Computed values

C20H8N2S4 [P2_1], at 6 GPa / rVV10 / longest center-to-vertex distance in the S coordination polyhedron 1.743 Å / volumetric strain -17.94 %
AuTaS3 [Cmcm], at 4 GPa / r2SCAN / longest center-to-vertex distance in the S coordination polyhedron 2.705 Å / volumetric strain -3.680 %